Computed values

Ir2Ni in I4/mmm, (001) surface, 10.8 Å film / PBEsol+DMFT / Sommerfeld coefficient: 13.098 mJ/(mol K²)
cubic Al1 Rh1 Ru1 Ti1 in F-43m / PET-OMAD-S (machine-learned potential) / lowest zone-centre optic mode frequency (negative when imaginary): 228.2 cm^-1 / αV/3 (300 K): 7.833 ppm/K / Grüneisen γ(300 K): 1.772 / constant-pressure heat capacity (Cp) at 300 K: 90.56 J/(mol K) / entropy at 298.15 K: 99.48 J/(mol K)
cubic Fe1 Ru1 Sc1 Zr1 (110) in F-43m, 6.7 Å film / PBEsol+DMFT / Sommerfeld coefficient: 49.32 mJ/(mol K²)
orthorhombic Pd2 Sb1 Sn1 in Pbcm / r2SCAN meta-GGA / E_above_hull: 0.0 meV/atom / cohesion energy: 3.97 eV per atom / DOS at EF: 0.40 per eV per atom / bare Sommerfeld coefficient: 3.72 mJ/(mol K²) / ρ: 9.26 g/cm^3 / ΔHf (incl. SOC): -0.462 eV per atom
compound PtAl2 / r2SCAN meta-GGA / volumetric change from elements to compound: 9.19 % / enthalpy of formation: -279.57 kJ/mol / energy above the convex hull of competing phases: -8.58 kJ/mol / elastic modulus: 120.400 GPa / bulk elastic modulus: 141.8 GPa / modulus of elasticity in shear: 44.3 GPa
defect chalcopyrite CdAl2Te4 / DFT (PBEsol) / lowest zone-centre optic mode frequency (negative when imaginary): 50.26 cm^-1 / αV/3 (300 K): 8.330 ppm/K / Grüneisen γ(300 K): 0.611 / constant-pressure heat capacity (Cp) at 300 K: 165.27 J/(mol K) / entropy at 298.15 K: 284.90 J/(mol K)
rhombohedral Cr1 S2 Sn1 in R-3m / r2SCAN meta-GGA / E_above_hull: 38 meV/atom / cohesion energy: 3.90 eV per atom / DOS at EF: 0.19 per eV per atom / bare Sommerfeld coefficient: 1.80 mJ/(mol K²) / ρ: 4.67 g/cm^3 / ΔHf (incl. SOC): -0.733 eV per atom
monoclinic Pt8 Si1 Zn2 in C2/m / r2SCAN meta-GGA / E_above_hull: 83 meV/atom / cohesion energy: 5.22 eV per atom / DOS at EF: 0.53 per eV per atom / bare Sommerfeld coefficient: 13.9 mJ/(mol K²) / ρ: 17.07 g/cm^3 / ΔHf (incl. SOC): -0.361 eV per atom
hexagonal Ag1 As1 Sr1 in P-62m / r2SCAN meta-GGA / E_above_hull: 48 meV/atom / cohesion energy: 3.39 eV per atom / DOS at EF: 0.005 per eV per atom / bare Sommerfeld coefficient: 0.033 mJ/(mol K²) / ρ: 6.28 g/cm^3
Si-La-O glass (cation ratio Si:La = 65:35) / r2SCAN+rVV10 (remark: a learned potential made the glass) / vibrational entropy at 300 K: 2.14 k_B per atom / energy of zero-point motion: 87.5 meV/atom
NaCrSi2O6 pyroxene / r2SCAN+U / heat capacity Cv at 50 K: 13 J/(mol K) / heat capacity Cv at 100 K: 53 J/(mol K) / heat capacity Cv at 200 K: 122 J/(mol K) / heat capacity Cv at 298 K: 163 J/(mol K) / heat capacity Cv at 600 K: 217 J/(mol K) / heat capacity Cv at 1000 K: 237 J/(mol K)
orthorhombic Ba1 Ca1 Mn1 Te3 in Pnma / r2SCAN+rVV10 / heat capacity Cv at 50 K: 79.8 J/(mol K) / heat capacity Cv at 100 K: 121.8 J/(mol K) / heat capacity Cv at 200 K: 141.6 J/(mol K) / heat capacity Cv at 298 K: 145.8 J/(mol K) / heat capacity Cv at 600 K: 148.8 J/(mol K) / heat capacity Cv at 1000 K: 149.4 J/(mol K)
TaMo2Si6 in C222 / r2SCAN meta-GGA / E_above_hull: 39 meV/atom / cohesion energy: 5.68 eV per atom / DOS at EF: 0.25 per eV per atom / bare Sommerfeld coefficient: 5.40 mJ/(mol K²) / ρ: 7.31 g/cm^3 / ΔHf (incl. SOC): -0.426 eV per atom
TiCo2B4 in Immm / PBEsol+DMFT / Sommerfeld coefficient: 7.903 mJ/(mol K²)
orthorhombic Cu4 Ge4 Y3 in Immm / r2SCAN meta-GGA / E_above_hull: 0.0 meV/atom / cohesion energy: 4.64 eV per atom / DOS at EF: 0.19 per eV per atom / bare Sommerfeld coefficient: 5.1 mJ/(mol K²) / ρ: 7.00 g/cm^3
triclinic Al11 N1 O15 in P1 / first-order quasi-harmonic phonons in HSE06 (with r2SCAN's k-mesh correction) / HSE06-calculated bulk modulus in the Reuss approximation at T = 300 K: 212.6 GPa / mean linear thermal expansion coefficient from 300 to 1000 K calculated with HSE06: 6.7 ppm/K / average linear thermal expansion coefficient at 300 K (HSE06): 4.8 ppm/K / HSE06 Grüneisen parameter γ at 300 K: 1.07 / heat capacity at constant pressure at 300 K by HSE06: 435 J/(mol K) / HSE06-calculated thermal pressure slope αV·KT at 300 K: 3.08 MPa/K
trigonal Nb1 S6 Sn1 Zr1 in P3m1 / PBEsol+DMFT / Sommerfeld coefficient: 7.857 mJ/(mol K²)
tetragonal C1 La1 Si2 Ti2 in P4/mmm / DFT (PBEsol) / lowest zone-centre optic mode frequency (negative when imaginary): 154.1 cm^-1 / αV/3 (300 K): 7.076 ppm/K / Grüneisen γ(300 K): 1.356 / constant-pressure heat capacity (Cp) at 300 K: 129.06 J/(mol K) / entropy at 298.15 K: 135.48 J/(mol K)
ZrPd2 in I4/mmm / r2SCAN meta-GGA / E_above_hull: 12 meV/atom / cohesion energy: 5.42 eV per atom / DOS at EF: 0.58 per eV per atom / bare Sommerfeld coefficient: 4.08 mJ/(mol K²) / ρ: 9.80 g/cm^3
monoclinic Al3 Cr1 O6 in Pc / r2SCAN+U / heat capacity Cv at 50 K: 4 J/(mol K) / heat capacity Cv at 100 K: 30 J/(mol K) / heat capacity Cv at 200 K: 108 J/(mol K) / heat capacity Cv at 298 K: 162 J/(mol K) / heat capacity Cv at 600 K: 221 J/(mol K) / heat capacity Cv at 1000 K: 239 J/(mol K)
tetragonal In1 Zn2 Zr3 in P4/mmm / r2SCAN meta-GGA / E_above_hull: 39 meV/atom / cohesion energy: 4.06 eV per atom / DOS at EF: 0.73 per eV per atom / bare Sommerfeld coefficient: 10.32 mJ/(mol K²) / ρ: 7.36 g/cm^3
orthorhombic Ca5 Pd1 in Pmma / r2SCAN meta-GGA / E_above_hull: 34 meV/atom / cohesion energy: 2.67 eV per atom / DOS at EF: 0.79 per eV per atom / bare Sommerfeld coefficient: 11.16 mJ/(mol K²) / ρ: 2.39 g/cm^3
orthorhombic Er2 O4 Se1 Si1 in Pbcm / r2SCAN meta-GGA / phonon contribution to the entropy (T = 50 K): 16.8 J/(mol K) / phonon contribution to the entropy (T = 100 K): 53.6 J/(mol K) / phonon contribution to the entropy (T = 200 K): 122.4 J/(mol K) / phonon contribution to the entropy (T = 298 K): 176.8 J/(mol K) / phonon contribution to the entropy (T = 600 K): 294.4 J/(mol K) / phonon contribution to the entropy (T = 1000 K): 390.4 J/(mol K)
tetragonal Co4 Mg1 Si6 in I-42m / r2SCAN meta-GGA / E_above_hull: 81 meV/atom / cohesion energy: 4.75 eV per atom / DOS at EF: 0.18 per eV per atom / bare Sommerfeld coefficient: 4.7 mJ/(mol K²) / ρ: 4.95 g/cm^3